1. CaZrV2O8 (#119), Zr vacancy defect, in the growth that favours it most: r2SCAN with HSE06 band edges (remark: further charges may be stable) ΔE_f(q = -4) with the Fermi energy at the VBM 15.08 eV
2. LaRhPdSbAs (P4/nmm), (100) surface, 8.9 Å film: DFT-PBEsol density of states N(E) averaged over approximately E_F ± 0.2 eV 0.620 states/eV per atom
3. Ti3CS (#63), neutral interstitial O, 30-atom cell: r2SCAN+D3(BJ)-ATM density of states N(E) averaged over approximately E_F ± 0.4 eV 0.422 states/eV per atom
4. (100)-oriented olivine-type Ca2SiS4 surface, Ca termination above 2 S, from the bulk band edges: DFT-r2SCAN surface IP 6.7 eV
5. CsNaCaH4 (I4mm): DFT-r2SCAN (remark: doubtful: it relaxed to a cell whose proportions differ from the given one's by over 8%; without LO-TO splitting) maximum zone-center phonon frequency (no LO-TO splitting) 1265 1/cm
6. ScB2(10-11) [P6/mmm] on Au(111) [Fm-3m]: r2SCAN+rVV10 interface separation energy 2.57 J m⁻², shortest interatomic distance across the interface 2.22 Å, interfacial contact potential -1.36 eV
7. Mg2NaAlTe4 (#121): PET-OMAD-S (machine-learned potential) formation enthalpy -0.7 eV atom⁻¹
8. C13H10Cl5NO (P-1): r2SCAN+rVV10 E(VB) − E(VB−1) 0.15 eV
9. Mg(0001) [P63/mmc]/CuScO2(11-20) [P63/mmc], fit 3: r2SCAN+rVV10 with HSE06 band edges (remark: this method failed a lab check: a barrier's change between two metals on one substrate) n-type SBH 1.15 eV, p-type SBH 2.50 eV
10. Au2Sn (#139): DFT-r2SCAN cell volume per atom 20 Å3/atom
11. Bi2Al4O9(100) [Pbam] on Nb2Se9(001) [P-1]: r2SCAN+rVV10 interface separation energy 0.408 J m⁻², shortest interatomic distance across the interface 1.80 Å, interface dipole Δ -1.30 eV
12. Zn2PtAg (Pmmm): DFT-r2SCAN wavenumber of the lowest-lying optical phonon at the Brillouin zone centre (negative if imaginary) 73.51 1/cm
13. CaY2Al2 (#127): DFT-r2SCAN 450 nm reflectance 39 %, 550 nm reflectance 54 %, 633 nm reflectance 60 %, 650 nm reflectance 61 %
14. K3P11 (Pbcn): r2SCAN+rVV10 vibrational free energy at 50 K 44 meV/atom, vibrational free energy at 100 K 41 meV/atom, vibrational free energy at 200 K 24 meV/atom, vibrational free energy at 298 K -1 meV/atom, vibrational free energy at 600 K -120 meV/atom, vibrational free energy at 1000 K -335 meV/atom
15. InGaAl2N4 (I-42m): DFT-r2SCAN wavenumber of the lowest-lying optical phonon at the Brillouin zone centre (negative if imaginary) 179.9 1/cm
16. Y3Ni6Al2 (#229): r2SCAN, Reuss's bound at 300 K r2SCAN-calculated K_Reuss at 300 K 104.9 GPa
17. LaTe(100) [Fm-3m] on SiO2(001) [P41212]: r2SCAN+rVV10 shortest interatomic distance across the interface 2.20 Å
18. HfTiSnC (#164): DFT-r2SCAN electronic density of states N(E_F) with SO coupling 0.47 per eV per atom
19. Sr2SiO4 (#139): AM05 hole conductivity effective mass (directional harmonic mean) 1.149 mₑ, polycrystalline shear modulus in the Voigt-Reuss-Hill approximation 82.76 GPa, isotropic Young's modulus in the Voigt–Reuss–Hill (VRH) scheme 205.7 GPa, elastic modulus C11 222.8 GPa, elastic modulus C12 89.69 GPa
20. Sc3Zr4Ti (Pmm2): DFT-r2SCAN 44 component of the elastic stiffness tensor in Voigt notation 38.1 GPa, 55 component of the elastic stiffness tensor in Voigt notation 37.4 GPa, 66 component of the elastic stiffness tensor in Voigt notation 42.4 GPa
21. Cu3AsS3Se (#8), -0.75% biaxial strain in the (010) plane: DFT-r2SCAN cell volume per atom 19 Å3/atom
22. MgRuIr6 (#123): DFT-r2SCAN ε_2^inter(0.5 eV) 113, ε_2^inter(0.75 eV) 73, ε_2^inter(1 eV) 85, ε_2^inter(1.25 eV) 79, ε_2^inter(1.5 eV) 71, ε_2^inter(2 eV) 45
23. K2Fe2O(C2O4)2Cl2·4H2O (#43): r2SCAN+U+rVV10 potassium electric field gradient (V_zz) 1.56 ×10²¹ V/m², K quadrupolar asymmetry parameter η_Q 0.95, absolute value of the nuclear quadrupole coupling constant of potassium 2.28 MHz, highest-frequency K NQR line 1.30 MHz, iron electric field gradient (V_zz) -8.15 ×10²¹ V/m², Fe quadrupolar asymmetry parameter η_Q 0.30
24. SrPdSi (#198): DFT-r2SCAN net magnetization 0.0 μB per atom